Calculated properties

r2SCAN gives In2AlP2As [P3m1] a unit cell volume (6 atoms) of 148.3 Å³.
r2SCAN+rVV10 gives Ge3As2Te6 [R-3m] a unit cell volume (hexagonal axes) of 894.3 Å³, a number of atoms in the cell of 33 and a volume per atom of 27.10 Å³.
PBEsol gives VPtSi [F-43m, no. 216] a cell volume of 192.1 Å³, a number of formula units Z of 4 and a volume per atom of 16.01 Å³.
PBE predicts that CsGaSe2 [I-42d] has a unit cell volume of 540.2 Å³ and a number of atoms in the cell of 16.